Task: estimate the r2SCAN result for In2Pd6Pt [Fmmm, #69].
Answer: energy above the convex hull 65 meV atom⁻¹, cohesive energy of the solid 4.28 eV/atom, electronic DOS g(EF) 0.44 per eV per atom, band value of the electronic specific heat coefficient 9.36 mJ/(mol K²), mass per unit volume 12.28 g/cm³ and formation energy with SOC -0.379 eV/atom

Q: What does r2SCAN give for Pd2Pt3Sr [P6/mmm, #191]?
A: The energy above the convex hull is 0.0 meV atom⁻¹, the cohesive energy of the solid is 5.07 eV/atom, the electronic DOS g(EF) is 0.59 per eV per atom, the band value of the electronic specific heat coefficient is 8.34 mJ/(mol K²), the mass per unit volume is 13.24 g/cm³ and the formation energy with SOC is -0.552 eV/atom.